Simulation summary

We ran r2SCAN meta-GGA on ZrRuZn2 in Pmmn and found that its field gradient Vzz (Zr) is 5.70 ×10²¹ V/m², its field gradient's asymmetry (Zr) is 0.17, its quadrupole coupling size (Zr) is 24.2 MHz, its highest NQR line (Zr) is 7.23 MHz, its field gradient Vzz (Ru) is 5.83 ×10²¹ V/m² and its field gradient's asymmetry (Ru) is 0.03.

When Sr₂CeS₄ in Pbam is calculated with r2SCAN+rVV10, the field gradient Vzz (Sr) is 3.50 ×10²¹ V/m², the field gradient's asymmetry (Sr) is 0.84, the quadrupole coupling size (Sr) is 25.8 MHz, the highest NQR line (Sr) is 4.04 MHz, the field gradient Vzz (Ce) is 11.2 ×10²¹ V/m² and the field gradient's asymmetry (Ce) is 0.67.

We ran r2SCAN meta-GGA on SrCeGe₂O₇ in C2 and found that its field gradient Vzz (Ge) is 5.67 ×10²¹ V/m², its field gradient's asymmetry (Ge) is 0.53, its quadrupole coupling size (Ge) is 26.8 MHz and its highest NQR line (Ge) is 4.37 MHz.

We ran r2SCAN+rVV10 on Rb₂TlTaSe₄ in I-42m and found that its field gradient Vzz (Rb) is -6.13 ×10²¹ V/m², its field gradient's asymmetry (Rb) is 0.40, its quadrupole coupling size (Rb) is 19.8 MHz, its highest NQR line (Rb) is 10.2 MHz, its field gradient Vzz (Tl) is -13.6 ×10²¹ V/m² and its field gradient's asymmetry (Tl) is 0.00.

When NbOIBrCl in C2 is calculated with r2SCAN+rVV10, the field gradient Vzz (Nb) is -22.7 ×10²¹ V/m², the field gradient's asymmetry (Nb) is 0.14, the quadrupole coupling size (Nb) is 176 MHz, the highest NQR line (Nb) is 29.2 MHz, the field gradient Vzz (O) is -1.70 ×10²¹ V/m² and the field gradient's asymmetry (O) is 0.36.

We ran r2SCAN meta-GGA on CaRuAsF in P4/nmm and found that its field gradient Vzz (Ca) is -0.03 ×10²¹ V/m², its field gradient Vzz (Ru) is 4.70 ×10²¹ V/m², its field gradient's asymmetry (Ru) is 0.00, its quadrupole coupling size (Ru) is 52.2 MHz, its highest NQR line (Ru) is 15.7 MHz and its field gradient Vzz (As) is -6.61 ×10²¹ V/m².

When Hf₃CoAl₃Si₂ in P-62m is calculated with r2SCAN meta-GGA, the field gradient Vzz (Hf) is -6.45 ×10²¹ V/m², the field gradient's asymmetry (Hf) is 0.20, the quadrupole coupling size (Hf) is 526 MHz, the highest NQR line (Hf) is 112 MHz, the field gradient Vzz (Co) is -0.87 ×10²¹ V/m² and the field gradient's asymmetry (Co) is 0.00.

We ran r2SCAN+U on SrAgPuCl6 in P-31c and found that its field gradient Vzz (Ag) is 1.23 ×10²¹ V/m², its field gradient's asymmetry (Ag) is 0.60, its field gradient Vzz (Sr) is 2.91 ×10²¹ V/m², its field gradient's asymmetry (Sr) is 0.03, its quadrupole coupling size (Sr) is 21.5 MHz and its highest NQR line (Sr) is 3.58 MHz.

We ran r2SCAN+rVV10 on Y₃In₂Te₆ in C2/m and found that its field gradient Vzz (In) is -0.14 ×10²¹ V/m², its field gradient's asymmetry (In) is 0.54, its quadrupole coupling size (In) is 2.69 MHz and its highest NQR line (In) is 0.438 MHz.

We ran r2SCAN meta-GGA on Ba5CaAg4 in C2/m and found that its field gradient Vzz (Ca) is 3.79 ×10²¹ V/m², its field gradient's asymmetry (Ca) is 0.37, its quadrupole coupling size (Ca) is 3.74 MHz and its highest NQR line (Ca) is 0.790 MHz.

When Sr₂MgIr₄Sn₃ in P-4m2 is calculated with r2SCAN meta-GGA, the field gradient Vzz (Sr) is 1.80 ×10²¹ V/m², the field gradient's asymmetry (Sr) is 0.55, the quadrupole coupling size (Sr) is 13.3 MHz, the highest NQR line (Sr) is 2.16 MHz, the field gradient Vzz (Mg) is 0.44 ×10²¹ V/m² and the field gradient's asymmetry (Mg) is 0.00.

We ran r2SCAN+rVV10 on C₁₀H₆Cd₂Cl₄CuN₄O₄ in C2/c and found that its field gradient Vzz (Cu) is -11.5 ×10²¹ V/m², its field gradient's asymmetry (Cu) is 0.24, its quadrupole coupling size (Cu) is 61.0 MHz, its highest NQR line (Cu) is 30.8 MHz, its field gradient Vzz (Cd) is 2.73 ×10²¹ V/m² and its field gradient's asymmetry (Cd) is 0.61.

We ran r2SCAN+U on LaFeO₄ in I4₁/amd and found that its field gradient Vzz (La) is -9.95 ×10²¹ V/m², its field gradient's asymmetry (La) is 0.00, its quadrupole coupling size (La) is 49.6 MHz, its highest NQR line (La) is 10.6 MHz, its field gradient Vzz (Fe) is -1.65 ×10²¹ V/m² and its field gradient's asymmetry (Fe) is 0.00.

When Ti₃TaC₂As₂ in P3m1 is calculated with r2SCAN meta-GGA, the field gradient Vzz (Ta) is -1.52 ×10²¹ V/m², the field gradient's asymmetry (Ta) is 0.00, the quadrupole coupling size (Ta) is 116 MHz and the highest NQR line (Ta) is 25.0 MHz.

When YAg₂Zn in Cmcm is calculated with r2SCAN meta-GGA, the field gradient Vzz (Y) is -3.82 ×10²¹ V/m², the field gradient's asymmetry (Y) is 0.10, the field gradient Vzz (Zn) is 4.60 ×10²¹ V/m², the field gradient's asymmetry (Zn) is 0.20, the quadrupole coupling size (Zn) is 13.6 MHz and the highest NQR line (Zn) is 4.04 MHz.

When Tl₂FeP₂O₆ in C2/m is calculated with r2SCAN+U, the field gradient Vzz (Tl) is 7.36 ×10²¹ V/m², the field gradient's asymmetry (Tl) is 0.31, the field gradient Vzz (Fe) is 16.1 ×10²¹ V/m², the field gradient's asymmetry (Fe) is 0.35, the field gradient Vzz (P) is -1.09 ×10²¹ V/m² and the field gradient's asymmetry (P) is 0.96.